compound & symmetry & case & theory & median phonon MFP for thermal transport [nm] & median speed of heat-carrying phonons [km/s] & τ$_{median}$ of heat-conducting phonons [ps] \\
\hline
CrSiSe3 & R-3 & at 300 K & r²SCAN+rVV10 & 120 & 2.8 & 39 \\
Nd$_4$O$_4$Se$_3$ & Amm2 & at 600 K & r2SCAN & 9.3 & 2.3 & 4.6 \\